Calculated properties

| Compound | Symmetry | Method | Remark | Result |
|---|---|---|---|---|
| Tl3Tb2HoTe6 | C2/m | r2SCAN+rVV10 | 4f levels left out | calculated direct band gap 1.39 eV; calculated band gap with SOC 0.60 eV; calculated E$_g$^dir (with SOC) 1.15 eV |
| orthorhombic C$_2$H$_2$Cl$_4$ | No. 19 | r2SCAN+rVV10 | - | calculated direct band gap 5.25 eV |
| monoclinic SnNbF$_6$ | No. 12 | HSE06 | - | calculated direct band gap 2.24 eV |
| CsNaU2O7 | P4/mmm | HSE06 | - | calculated direct band gap 3.73 eV; calculated band gap with SOC 2.85 eV; calculated E$_g$^dir (with SOC) 3.25 eV |
| Al2GeTe | I-42d | HSE06 | - | calculated direct band gap 1.62 eV |
| rhombohedral Bi$_2$SnS$_4$ | No. 166 | HSE06+D3 | - | calculated direct band gap 0.96 eV; calculated density 6.45 g/cc; energy above the lowest-energy combination of other phases 61 meV per atom |
| monoclinic SrLu$_2$F$_8$ | No. 12 | HSE06 | - | calculated direct band gap 9.51 eV; calculated band gap with SOC 9.34 eV; calculated E$_g$^dir (with SOC) 9.48 eV |
| orthorhombic C$_2$H$_2$Cs$_2$N$_{10}$ | No. 19 | HSE06 | - | calculated direct band gap 5.43 eV; calculated band gap with SOC 5.40 eV |
| orthorhombic osmium oxide tetrafluoride | No. 19 | HSE06 | - | calculated direct band gap 2.51 eV; calculated band gap with SOC 2.55 eV; calculated E$_g$^dir (with SOC) 2.55 eV |
| monoclinic CsKCdBr$_4$ | No. 11 | HSE06 | - | calculated direct band gap 4.44 eV; calculated band gap with SOC 4.37 eV |
| orthorhombic Ce$_4$O$_3$Cl$_4$ | No. 25 | HSE06 | - | calculated direct band gap 1.54 eV |
| monoclinic K2WBr4Cl2 | C2/m | r2SCAN+U+rVV10 | - | calculated direct band gap 1.73 eV; calculated band gap with SOC 1.46 eV |